DFT results

| crystal | symmetry | method | result |
|---|---|---|---|
| TaNbC2 | C2 | PET-OMat-S (machine-learned potential) | unit cell volume 295.8 Å³; number of atoms in the cell 24 |
| 1T-ZrTe2 | - | r2SCAN+D3(BJ) | unit cell volume 92.29 Å³; number of atoms in the cell 3 |
| ZnInF5 | C2/c | PET-MAD-S 1.6 (machine-learned potential) | unit cell volume (28 atoms) 376.3 Å³ |
| SnRu7O16 | Cmmm | r2SCAN | unit cell volume 514.6 Å³; number of atoms in the cell 48 |